| compound | space group | functional | result |
|---|---|---|---|
| HfZrCu$_{2}$Ga$_{2}$ | No. 187 | DFT (r2SCAN) | unit cell volume 97.74 Å³; number of formula units Z 1 |
| GaAlAsSb | No. 25 | DFT (r2SCAN) | unit cell volume (4 atoms) 103.6 Å³ |
| Na$_{2}$AgPdO$_{4}$ | No. 10 | DFT (r2SCAN) | conventional cell volume 96.08 Å³; number of formula units Z 1; volume per atom 12.01 Å³ |
| Cu3TaTe4 | P-43m | DFT (r2SCAN) | unit cell volume 211.9 Å³; number of atoms in the cell 8 |
| Mg3Zr2TiPd6 | Immm | DFT (PBEsol) | unit-cell volume (24 atoms) 394.3 Å³; volume per atom 16.43 Å³ |
| V$_{2}$CoSi$_{2}$ | No. 71 | DFT (PBEsol) | volume of the conventional unit cell 122.8 Å³; number of atoms in the cell 10 |
| TaRu$_{3}$Zn$_{2}$ | No. 123 | DFT (r2SCAN) | unit cell volume 84.98 Å³; number of atoms in the cell 6 |
| MnPd$_{3}$O$_{6}$ | No. 65 | DFT (r2SCAN) | unit cell volume (20 atoms) 222.6 Å³ |
| GaSBr7 | Pc | r2SCAN+rVV10 | cell volume V (18 atoms) 583.9 Å³; volume per atom 32.44 Å³ |
| ZrTi$_{2}$Nb$_{6}$ | No. 164 | DFT (PBE) | unit cell volume (9 atoms) 165.6 Å³ |
| TiTaHfAl$_{5}$ | No. 123 | DFT (r2SCAN) | conventional cell volume 132.9 Å³; number of formula units Z 1 |
| BeZnSeTe | No. 25 | MACE-MPA-0 (machine-learned potential) | cell volume (Z = 1) 92.86 Å³; volume per atom 23.21 Å³ |
| α-Sb$_{2}$O$_{3}$ | - | rev-vdW-DF2 | cell volume (Z = 16) 1368 Å³; volume per atom 17.10 Å³ |
| Al$_{3}$BP$_{4}$O$_{16}$ | No. 82 | DFT (r2SCAN) | unit cell volume 659.0 Å³; number of atoms in the cell 48 |
| Hf2Zr3Rh | R-3m | OFR2 | unit cell volume (hexagonal axes, Z = 3) 375.8 Å³ |
| SnGeTe$_{2}$ | No. 31 | rVV10 | cell volume V 256.5 Å³; number of atoms in the cell 8 |